formula & space group & functional & remark & result & measured \\
\hline
trigonal Na$_2$SnP$_2$O$_8$ & P$\bar{3}$ & r2SCAN & - & ΔE$_{hull}$ 0.0 meV per atom; crystal binding energy relative to isolated atoms 5.00 eV atom⁻¹; theoretical density 3.40 g/cc; formation energy E$_f$ calculated with spin–orbit coupling (SOC) -2.315 eV atom⁻¹ & - \\
trigonal MnTlSbI$_6$ & P312 & r2SCAN+U+rVV10 & - & ΔE$_{hull}$ 41 meV per atom; theoretical density 5.12 g/cc; formation energy E$_f$ calculated with spin–orbit coupling (SOC) -0.540 eV atom⁻¹ & - \\
monoclinic MnZnLa$_2$O$_6$ & C2/m & r2SCAN+U & - & ΔE$_{hull}$ 0.0 meV per atom; theoretical density 6.94 g/cc & - \\
triclinic NbMnBiO$_5$ & P$\bar{1}$ & r2SCAN+U & - & ΔE$_{hull}$ 48 meV per atom; theoretical density 5.94 g/cc; formation energy E$_f$ calculated with spin–orbit coupling (SOC) -2.203 eV atom⁻¹ & - \\
monoclinic C$_{11}$H$_{11}$BrN$_2$O$_2$ & P2$_1$ & r2SCAN+rVV10 & - & ΔE$_{hull}$ 329 meV per atom; crystal binding energy relative to isolated atoms 4.81 eV atom⁻¹; theoretical density 1.82 g/cc & - \\
triclinic C$_{12}$H$_{12}$N$_2$O$_6$ & P$\bar{1}$ & r2SCAN+rVV10 & - & ΔE$_{hull}$ 186 meV per atom; crystal binding energy relative to isolated atoms 5.04 eV atom⁻¹; theoretical density 1.62 g/cc & - \\
rhombohedral MgPb$_3$Cl$_8$ & R$\bar{3}$m & r2SCAN+rVV10 & - & ΔE$_{hull}$ 92 meV per atom; crystal binding energy relative to isolated atoms 3.36 eV atom⁻¹; theoretical density 4.48 g/cc; formation energy E$_f$ calculated with spin–orbit coupling (SOC) -1.485 eV atom⁻¹ & - \\
C36H30O6 & P-1 & r2SCAN+rVV10 & - & ΔE$_{hull}$ 240 meV per atom; crystal binding energy relative to isolated atoms 5.17 eV atom⁻¹; theoretical density 1.33 g/cc & - \\
orthorhombic Cu$_2$SrSe$_2$ & Pnma & r2SCAN & - & ΔE$_{hull}$ 35 meV per atom; crystal binding energy relative to isolated atoms 3.94 eV atom⁻¹; theoretical density 6.06 g/cc & - \\
monoclinic MgBaSbF$_7$ & P2$_1$/c & r2SCAN & - & ΔE$_{hull}$ 70 meV per atom; crystal binding energy relative to isolated atoms 4.62 eV atom⁻¹; theoretical density 4.55 g/cc; formation energy E$_f$ calculated with spin–orbit coupling (SOC) -3.368 eV atom⁻¹ & - \\
triclinic Al$_4$Y$_4$O$_{11}$ & P1 & r2SCAN & - & ΔE$_{hull}$ 82 meV per atom; crystal binding energy relative to isolated atoms 6.72 eV atom⁻¹; theoretical density 5.23 g/cc & - \\
BiFeO & P2/c & r2SCAN+rVV10 & - & ΔE$_{hull}$ 233 meV per atom; crystal binding energy relative to isolated atoms 4.19 eV atom⁻¹; theoretical density 8.45 g/cc; formation energy E$_f$ calculated with spin–orbit coupling (SOC) -0.746 eV atom⁻¹ & - \\
monoclinic Ta$_2$Fe$_4$O$_9$ & Cc & r2SCAN+U & - & ΔE$_{hull}$ 3 meV per atom; theoretical density 7.15 g/cc; formation energy E$_f$ calculated with spin–orbit coupling (SOC) -2.293 eV atom⁻¹ & - \\
monoclinic Hg$_2$AgKCl$_6$ & C2/c & r2SCAN+rVV10 & - & ΔE$_{hull}$ 21 meV per atom; crystal binding energy relative to isolated atoms 2.44 eV atom⁻¹; theoretical density 4.75 g/cc; formation energy E$_f$ calculated with spin–orbit coupling (SOC) -1.092 eV atom⁻¹ & - \\
tetragonal Rb$_2$PoBr$_2$Cl$_4$ & I4/m & r2SCAN+rVV10 & - & ΔE$_{hull}$ 0.0 meV per atom; crystal binding energy relative to isolated atoms 2.88 eV atom⁻¹; theoretical density 3.95 g/cc; formation energy E$_f$ calculated with spin–orbit coupling (SOC) -1.454 eV atom⁻¹ & - \\
Na15SnGe8P & Cmcm & r2SCAN & - & ΔE$_{hull}$ 0.0 meV per atom; crystal binding energy relative to isolated atoms 2.41 eV atom⁻¹; theoretical density 2.87 g/cc; formation energy E$_f$ calculated with spin–orbit coupling (SOC) -0.261 eV atom⁻¹ & - \\
rhombohedral SnTl$_3$Na$_3$I$_8$ & R$\bar{3}$m & r2SCAN+rVV10 & - & ΔE$_{hull}$ 26 meV per atom; crystal binding energy relative to isolated atoms 2.67 eV atom⁻¹; theoretical density 5.12 g/cc; formation energy E$_f$ calculated with spin–orbit coupling (SOC) -0.919 eV atom⁻¹ & - \\
BeHI & Cmc21 & r2SCAN+rVV10 & - & ΔE$_{hull}$ 0.0 meV per atom; crystal binding energy relative to isolated atoms 2.94 eV atom⁻¹; theoretical density 3.80 g/cc; formation energy E$_f$ calculated with spin–orbit coupling (SOC) -0.375 eV atom⁻¹ & - \\
monoclinic C$_7$H$_7$IO$_2$ & P2$_1$ & r2SCAN+rVV10 & - & ΔE$_{hull}$ 245 meV per atom; crystal binding energy relative to isolated atoms 4.75 eV atom⁻¹; theoretical density 2.28 g/cc; formation energy E$_f$ calculated with spin–orbit coupling (SOC) -0.196 eV atom⁻¹ & - \\
monoclinic GaRb$_3$S$_3$ & C2/m & r2SCAN+rVV10 & - & ΔE$_{hull}$ 0.0 meV per atom; crystal binding energy relative to isolated atoms 3.43 eV atom⁻¹; theoretical density 3.24 g/cc & - \\
Ca2SiF8 & C2/m & r2SCAN & - & ΔE$_{hull}$ 16 meV per atom; crystal binding energy relative to isolated atoms 5.33 eV atom⁻¹; theoretical density 3.21 g/cc & - \\
monoclinic Ti$_2$MgO$_5$ & C2/c & r2SCAN & - & ΔE$_{hull}$ 23 meV per atom; crystal binding energy relative to isolated atoms 6.41 eV atom⁻¹; theoretical density 3.95 g/cc & Ti2MgO5 (Cmcm): density 3.66 g/cm³ (theoretical full density) \\
tetragonal Bi$_4$Pt$_4$Hf$_3$ & I$\bar{4}$2m & r2SCAN & - & ΔE$_{hull}$ 57 meV per atom; crystal binding energy relative to isolated atoms 5.34 eV atom⁻¹; theoretical density 13.31 g/cc; formation energy E$_f$ calculated with spin–orbit coupling (SOC) -0.645 eV atom⁻¹ & - \\
hexagonal RaGeTeO$_6$ & P$\bar{6}$c2 & r2SCAN & - & ΔE$_{hull}$ 0.0 meV per atom; crystal binding energy relative to isolated atoms 4.67 eV atom⁻¹; theoretical density 6.33 g/cc; formation energy E$_f$ calculated with spin–orbit coupling (SOC) -1.919 eV atom⁻¹ & - \\
orthorhombic Mg$_2$PO$_4$Cl & Pna2$_1$ & r2SCAN & - & ΔE$_{hull}$ 3 meV per atom; crystal binding energy relative to isolated atoms 5.16 eV atom⁻¹; theoretical density 2.85 g/cc & - \\
rhombohedral Sc$_6$Ca$_{13}$F$_{43}$ & R3 & r2SCAN & - & ΔE$_{hull}$ 8 meV per atom; crystal binding energy relative to isolated atoms 5.65 eV atom⁻¹; theoretical density 3.62 g/cc & - \\
monoclinic ScCuCl$_4$ & C2/c & r2SCAN+rVV10 & - & ΔE$_{hull}$ 58 meV per atom; crystal binding energy relative to isolated atoms 4.09 eV atom⁻¹; theoretical density 2.99 g/cc & - \\
orthorhombic HfHo$_2$S$_5$ & Pnma & r2SCAN & 4f levels left out & ΔE$_{hull}$ 15 meV per atom; theoretical density 6.95 g/cc; formation energy E$_f$ calculated with spin–orbit coupling (SOC) -2.160 eV atom⁻¹ & - \\
monoclinic Ba$_3$Ge$_4$As$_6$ & P2$_1$/m & r2SCAN+rVV10 & - & ΔE$_{hull}$ 6 meV per atom; crystal binding energy relative to isolated atoms 3.89 eV atom⁻¹; theoretical density 5.40 g/cc & - \\
barite-type RbClO$_4$ & - & r2SCAN & - & ΔE$_{hull}$ 19 meV per atom; crystal binding energy relative to isolated atoms 2.98 eV atom⁻¹; theoretical density 3.07 g/cc & density 3.01 g/cm³ \\
triclinic RaS$_2$O$_7$ & P$\bar{1}$ & r2SCAN & - & ΔE$_{hull}$ 0.0 meV per atom; crystal binding energy relative to isolated atoms 4.66 eV atom⁻¹; theoretical density 4.21 g/cc; formation energy E$_f$ calculated with spin–orbit coupling (SOC) -1.932 eV atom⁻¹ & - \\
monoclinic C$_5$H$_8$N$_4$O$_3$ & P2$_1$ & r2SCAN+rVV10 & - & ΔE$_{hull}$ 312 meV per atom; crystal binding energy relative to isolated atoms 4.51 eV atom⁻¹; theoretical density 1.61 g/cc & - \\